Formula; Space group; System; Theory; Result
SrBiO₂Cl; Cmcm; free carriers (electrons); HSE06 with spin–orbit coupling; "peak relaxation-time-normalized power factor at 300 K 15 ×10¹⁰ W/(m K² s); peak relaxation-time-normalized power factor at 600 K 28 ×10¹⁰ W/(m K² s); peak relaxation-time-normalized power factor at 900 K 36 ×10¹⁰ W/(m K² s)"
Fe₃B₂; P4/mbm; (201) surface plane; DFT (PBEsol); work function φ 5.17 eV